beta-AgVO3 (space group Cm, #8) was studied in r²SCAN, where its formation energy from the elements equals -1.85 eV per atom.
Sr3ScP3 (space group Pnma, #62) was studied in r2SCAN+rVV10, where its Sr rms displacement from equilibrium along a, ⟨u_a²⟩^(1/2), at 298 K equals 0.104 Å, its root-mean-square displacement of strontium atoms along b at 298 K equals 0.101 Å, its root-mean-square displacement of strontium along the c axis at 298 K equals 0.103 Å, its Sc rms displacement from equilibrium along a, ⟨u_a²⟩^(1/2), at 298 K equals 0.093 Å, its root-mean-square displacement of scandium atoms along b at 298 K equals 0.089 Å and its root-mean-square displacement of scandium along the c axis at 298 K equals 0.088 Å.
Ta2C (space group Fd-3m, #227) was studied in rMS-RPBEl, where its DOS near EF (about ±0.4 eV) equals 0.653 states/eV per atom.
Within r2SCAN+rVV10, NaGaThCl6 (space group P42nm, #102) is found to have a mean net atomic charge of Na from Bader analysis of 0.89 e, a mean net atomic charge of Ga from Bader analysis of 0.78 e, a mean net atomic charge of Th from Bader analysis of 2.63 e and a mean net atomic charge of Cl from Bader analysis of -0.72 e.
InF2 (space group C2/c, #15) was studied in r2SCAN + SOC, where its undoped electrical conductivity over relaxation time at 900 K equals 0.0014 ×10¹⁸ per Ω m s.
ScAuPd (space group P4/mmm, #123) was studied in PET-OMAD-S (machine-learned potential), where its lowest optical phonon frequency at Γ (imaginary shown as negative) equals 70.94 cm-1.
Within HSE06, delafossite AgInO2 is found to have a formation energy from the elements of -1.12 eV per atom.
Within r2SCAN+U, Cs2K4Fe2O5 (space group C2/m, #12) is found to have a NN Fe–O separation of 1.86 Å, a NN K–O separation of 2.63 Å and a NN Cs–O separation of 3.14 Å.
Hf2RhAs (space group P21/m, #11) was studied in r²SCAN, where its L* equals 73, its CIE 1976 a* coordinate equals 0.00, its CIELAB yellow-blue coordinate b* equals 3 and its C*ab equals 3.
Within r²SCAN, Ca2AgZn3 (space group Cm) is found to have an EFG tensor eigenvalue Vzz for Ag of 5.11 ×10²¹ V/m² and a silver electric field gradient (EFG) asymmetry parameter of 0.05.
EuTiO3 (space group Pm-3m, #221) was studied in r²SCAN, where its density of states at the Fermi level equals 0.26 per eV per atom.
C15H11N5O (space group P-1, #2) was studied in r2SCAN+rVV10, where its theoretical smallest direct gap equals 2.21 eV.
Within r2SCAN + SOC, n-type carriers in KCaCl3 (space group Pm-3m, #221) is found to have a maximum power factor per unit relaxation time (PF/τ) at 300 K of 2.8 ×10¹⁰ W/(m K² s), a maximum power factor per unit relaxation time (PF/τ) at 600 K of 7.8 ×10¹⁰ W/(m K² s) and a maximum power factor per unit relaxation time (PF/τ) at 900 K of 14 ×10¹⁰ W/(m K² s).
CaCu4Au8 (space group I4/mmm, #139) was studied in r²SCAN, where its theoretical electronic band gap Eg with SOC included equals 0.00 eV.
Within r²SCAN, Sr2CaAu4Sn3 (space group P-4m2, #115) is found to have a L* of 78, a CIE 1976 a* coordinate of 0.00, a CIELAB yellow-blue coordinate b* of 0.00 and a C*ab of 1.
DyCo(CN)6 (space group P63/mmc, #194) was studied in r²SCAN, where its bulk-to-shear modulus ratio equals 3.57, its longitudinal speed of sound equals 6.21 km/s, its transverse acoustic velocity equals 2.81 km/s, its mean sound velocity vm equals 3.16 km/s, its Debye temp. equals 336 K and its κph,min equals 0.84 W/m-K.
Bi2TeS2 (space group R3m, #160) was studied in HSE06, where its theoretical smallest direct gap equals 1.15 eV.
In2O (space group P63mc, #186) was studied in MS-PBEl, where its formation energy from the elements equals -0.57 eV per atom.
Interstitial Sr in Sr4Se3S (space group P4/mmm) (in the growth that favours it most) was studied in r2SCAN+rVV10 with HSE06 band edges (remark: further charges may be stable), where its formation energy in the +2 charge state with the Fermi level at the valence band maximum equals -1.24 eV.
Within r2SCAN+rVV10, I-43d Sc4C3(100) on P4/mmm K2PtCl4(001) is found to have a work of separation (WoS) of 2.01 J m⁻², a shortest interfacial contact distance of 2.58 Å and an interface dipole potential step ΔV of 1.91 eV.
Within PBEsol, Ag7Bi3 (space group C2/m, #12) (same cell size and shape as Ag7In3) is found to have a DOS near EF (about ±0.2 eV) of 0.301 states/eV per atom.
Within r²SCAN, Y3AgAu2 (space group P4/mmm) is found to have a formation energy from the elements of -0.72 eV per atom.
the PtTe2/WS2 vdW heterojunction was studied in r2SCAN+rVV10, where its interlayer adhesion energy equals 15.9 meV/Å^2, its interlayer distance equals 3.60 Å and its potential step due to the interface dipole equals -0.0335 eV.
Within r2SCAN+rVV10 with HSE06 band edges, Ga vacancy in Sr2GaSiP (space group P21/m) (in the growth that favours it most) is found to have a formation energy in the +2 charge state with the Fermi level at the valence band maximum of 0.57 eV, a formation energy in the +1 charge state with the Fermi level at the valence band maximum of 0.27 eV and a formation energy in the 0 charge state with the Fermi level at the valence band maximum of 0.70 eV.